{"formula": "zinc-blende InP", "sg": "F-43m", "case": "Ge on P's site", "xc": "the study of a defect (r²SCAN+rVV10, along one configuration coordinate)", "full width at half maximum of the defect emission at 300 K [eV]": 0.18}
{"formula": "8-MnP4", "case": "Fe-for-Mn substitution", "xc": "the study of a defect (r²SCAN, along one configuration coordinate)", "full width at half maximum of the defect emission at 300 K [eV]": 0.34, "defect Huang-Rhys factor S": 12.0}